Simulation summary

Q: What does r²SCAN give for CaLaS2 in P4/mmm, No. 123?
A: The absorption cross section per particle volume (C_abs/V) for a small sphere immersed in water, 400 to 700 nm is 13 μm²/μm³ and the absorption cross section per particle volume (C_abs/V) for a small sphere immersed in water, 700 to 1350 nm is 37 μm²/μm³.

Q: What does r²SCAN+rVV10 give for LiI in P63mc?
A: The shear elastic modulus is 5.4 GPa, the E-modulus is 14.6 GPa, the Poisson ratio is 0.36, the ρ is 3.46 g/cc, the inverse volume compressibility is 17.1 GPa and the Ranganathan–Ostoja-Starzewski anisotropy index is 0.08.
When LiI (Fm-3m) is measured, the density is 4.06 g/cm³ (298 K). When LiI (NaCl structure, Fm-3m) is measured, the shear modulus is 10.89 GPa (polycrystal, 298 K, Voigt-Reuss-Hill average of single-crystal constants, from single-crystal elastic constants) and the Young's modulus is 27.45 GPa (polycrystal, 298 K, Voigt-Reuss-Hill average of single-crystal constants, from single-crystal elastic constants). When LiI (rock salt, Fm-3m) is measured, the Poisson's ratio is 0.261 (single crystal, 295 K, Hill average of single-crystal constants, ultrasonic pulse) and the bulk modulus is 18.83 GPa (single crystal, from stiffness constants).

Q: What does HSE06 give for a sulfur divacancy (VS–VS) in 2H-molybdenum disulfide in P6_3/mmc, No. 194?
A: The association energy (EF at the VBM, energy released on pairing) is 0.01 eV, the association energy (EF at midgap, energy released on pairing) is 0.03 eV and the association energy (neutral pair from neutral constituents, energy released on pairing) is 0.01 eV.

Q: What does r²SCAN give for CaLaNiPd in Amm2, No. 38?
A: The absolute value of the nuclear quadrupole coupling constant of lanthanum is 10.2 MHz, the La NQR frequency ν_NQR (highest line) is 2.15 MHz, the zz component of the Ni electric-field-gradient tensor in its principal axis system is 4.34 ×10²¹ V/m², the asymmetry parameter η of the Ni EFG tensor is 0.97, the absolute value of the nuclear quadrupole coupling constant of nickel is 17.0 MHz and the Ni NQR frequency ν_NQR (highest line) is 9.74 MHz.

Task: estimate the derived from HSE06 and from an estimate of the branch point (r²SCAN) result for PbGe2O6 in P-31m, No. 162.
Answer: shifted branch point energy EBP above the conduction band edge 1.830 eV

Task: estimate the r²SCAN result for Y2AcSe4 in Cmcm, No. 63.
Answer: total magnetic moment per atom 0.0 Bohr magnetons per atom

Task: estimate the r²SCAN+rVV10 result for ordered Rb1.5Na0.5UTe3 in C2/m, No. 12.
Answer: on-site magnetic moment m_U 2.24 μB

Task: estimate the r²SCAN+rVV10 result for carbon ditelluride in Pbcn, No. 60 (remark: doubtful).
Answer: mh* (harmonic average over directions) 0.364 m0

Task: estimate the r²SCAN result for TiCo5 in Cmmm, No. 65.
Answer: magnetization 1.17 T and P(EF) -49 %

Task: estimate the r²SCAN+rVV10 result for C8H12Li2N2O13 in P2_1/m, No. 11.
Answer: E_above_hull 116 meV per atom, cohesion energy 4.77 eV atom⁻¹ and ρ 1.85 g/cc

Task: estimate the r²SCAN result for (H3O)BePO4 in Pna2_1, No. 33.
Answer: minimum hydrogen–oxygen bond distance d_min 0.99 Å, minimum phosphorus–oxygen bond distance d_min 1.49 Å and minimum beryllium–oxygen bond distance d_min 1.58 Å

Q: What does r²SCAN+rVV10 give for amorphous Si71P18Ca11 oxide (remark: a learned potential made the glass)?
A: The glass-limit thermal conductivity at 300 K from Cahill's formula is 0.97 W/m-K, the Cahill–Pohl κ_min in the high-temperature limit is 1.1 W/m-K, the longitudinal elastic wave speed is 5.31 km s⁻¹ and the shear sound velocity is 3.15 km s⁻¹.

Task: estimate the r²SCAN+rVV10 with HSE06 band edges result for Ag3PSe4(110) with a Mo3Te4(01-12) overlayer (remark: this method failed a lab check: a barrier's change between two metals on one substrate).
Answer: electron injection barrier 0.89 eV and hole injection barrier 0.44 eV

Q: What does r²SCAN+rVV10 give for Pb7Sb8S19 in C2/c, No. 15?
A: The per-atom electron population of the occupied S(3p) states is 4.6 and the S 3p-band center vs. VBM (occupied states) is -2.49 eV.

Q: What does rev-vdW-DF2 give for PbGe3Sn2S2Se4 in Amm2 (remark: doubtful: the cell and its end members may not have kept one structure)?
A: The ΔH_mix relative to Pb2SnSSe2 (I4mm) and Ge2SnSSe2 (I4mm) is 4.968 meV per atom.

Task: estimate the G0W0@r²SCAN result for Ni2Se3 in P-31c, No. 163.
Answer: electron λ_inel (5 eV, G₀W₀) 1.5 nm, hot-hole lifetime at 2 eV (G0W0) 4.6 fs and inelastic mean free path (IMFP) of 2 eV holes from G₀W₀ 0.4 nm